## tetragonal barium manganese mercury sulfide Ba2MnHgS4 [P4/mmm]
optB86b-vdW results
remark: another spin order may be lower
total spin moment per formula unit: 4.22 μB

## monoclinic barium yttrium cobalt oxide Ba6Y2Co4O15 [C2]
PBE+U results
magnetic moment: 0.00 μB/formula unit

## rhombohedral titanium carbide Ti4C [R-3m]
r²SCAN results
total spin moment per formula unit: 0.00 μB

## orthorhombic tantalum cobalt germanide TaCo6Ge5 [Cmmm]
r²SCAN results
remark: another spin order may be lower
magnetic moment: 6.55 μB/formula unit

## trigonal thallium magnesium osmium oxide Tl3Mg2OsO9 [P-3c1]
HSE06 results
remark: the magnetic order is undecided
total magnetization per formula unit: 0.00 Bohr magnetons

## tetragonal FeWO4Cl [P4/nmm]
HSE06+D3 results
magnetic moment: 0.00 μB per formula unit

## cubic Na-Ac-Au compound NaAcAu2 [Fm-3m]
r²SCAN results
net magnetic moment: 0.00 μB/formula unit

## Tl2ReTcSe4 [R-3]
r2SCAN+rVV10 results
total magnetization per formula unit: 0.00 Bohr magnetons

## orthorhombic In24GeBi22Te [Pmm2]
r2SCAN+rVV10 results
total magnetization per formula unit: 0.00 Bohr magnetons

## trigonal Tl-Bi compound TlBi2 [P-3m1]
optB86b-vdW results
total spin moment: 0.00 μB per formula unit

## monoclinic La-V-Mn compound LaVMn2 [P2/c]
r²SCAN results
total magnetization per formula unit: 0.25 Bohr magnetons

## orthorhombic Ag2SiTe2Se [Cmc2_1]
r2SCAN+rVV10 results
total spin moment per formula unit: 0.00 μB

## orthorhombic strontium hafnium vanadium oxide Sr23Hf4VO32 [Cmmm]
r2SCAN0 results
remark: the magnetic order is undecided
total magnetic moment per formula unit: 3.0 μB

## Zr4CrCo3As4 [Pm]
PBEsol results
total magnetic moment per formula unit: 0.00 μB

## Fe4Co3Pd [Im-3m]
PBEsol results
remark: another spin order may be lower
total magnetization per formula unit: 16.34 Bohr magnetons

## tetragonal calcium iron germanide Ca8FeGe [P4/nmm]
r²SCAN results
total magnetization per formula unit: 0.00 Bohr magnetons

## rhombohedral InSeBr (indium selenide bromide) [R3m]
HSE06+D3 results
total magnetic moment per formula unit: 0.00 μB

## tetragonal Y5GeSi2 [I4/mcm]
r²SCAN results
total magnetic moment: 0.77 μB per formula unit

## monoclinic MgSn(AsO4)2 [C2/m]
HSE06 results
total magnetization per formula unit: 0.00 Bohr magnetons

## tetragonal Pu-Pd-Hg compound PuPd6Hg [P4/mmm]
r²SCAN results
magnetic moment: 0.00 μB/formula unit

## orthorhombic Mn-Pt-Cu compound Mn2PtCu [F222]
r²SCAN results
remark: not the ground state
net magnetic moment: 8.43 μB/formula unit

## rhombohedral Ru-Co compound RuCo [R-3m]
PBEsol results
remark: not the ground state
total magnetic moment: 0.98 μB per formula unit

## rhombohedral cesium rubidium tin oxide CsRbSn2O3 [R-3m]
HSE06+D3 results
magnetic moment per formula unit: 0.00 μB

## tetragonal ThCuPO [P4/nmm]
HSE06 results
magnetic moment per formula unit: 0.00 μB